Formula & Space group & Theory & Result \\
\hline
trigonal MgCaZnO$_{3}$ & P3m1, no. 156 & DFT (PBE) & unit-cell volume 84.43 Å³; number of formula units Z 1; volume per atom 14.07 Å³ \\
orthorhombic Pd$_{6}$Ag$_{5}$Bi & Immm, no. 71 & r2SCAN meta-GGA & volume of the unit cell 399.8 Å³; number of formula units Z 2 \\
cubic Hf$_{3}$ZrN$_{3}$ & I$\bar{4}$3m, no. 217 & r2SCAN meta-GGA & unit cell volume 749.3 Å³; number of atoms in the cell 56 \\
hexagonal MoRuCo & P6$_{3}$/mmc, no. 194 & DFT (PBEsol) & unit-cell volume (6 atoms) 76.91 Å³ \\
TlScMo2O8 & P-3m1 & r2SCAN meta-GGA & unit-cell volume (12 atoms) 217.3 Å³; volume per atom 18.11 Å³ \\
orthorhombic CdZn$_{4}$Se$_{4}$Te & Imm2, no. 44 & HSE06 hybrid DFT & volume of the conventional unit cell 507.1 Å³; number of formula units Z 2 \\
monoclinic Sr$_{8}$O$_{7}$(O$_{2}$) & C2/c, no. 15 & r2SCAN meta-GGA & unit cell volume (Z = 4) 1137 Å³ \\
Sr2TiNbO6 & P4/mmm & CHGNet 0.3.0 (machine-learned potential) & unit-cell volume 130.2 Å³; number of formula units Z 1 \\